Calculations on tetragonal In5Al (I4/mcm) with DFT (r2SCAN) yield a cell volume per atom of 26 Å^3/atom.
With DFT (LDA), we obtain for LuGeTe (P4/nmm) a cell volume per atom of 22 Å^3/atom.
Calculations on CeGd3N4 (P2/c) with DFT (r2SCAN) yield a cell volume per atom of 16 Å^3/atom.
With r2SCAN+rVV10, we obtain for monoclinic K2CePaSe4 (P2/m) a cell volume per atom of 30 Å^3/atom.
Calculations on Ca2AgTaO6 (P21/m) with DFT (r2SCAN) yield a cell volume per atom of 13 Å^3/atom.
Calculations on Ca2MgPAs (Cmc21) with DFT (LDA) yield a cell volume per atom of 23 Å^3/atom.
Calculations on monoclinic KBiGeS3 (P2_1/m) with r2SCAN+rVV10 yield a cell volume per atom of 27 Å^3/atom.
With DFT (r2SCAN), we obtain for tetragonal Ti4Rh3Ir (P4/mmm) a cell volume per atom of 15 Å^3/atom.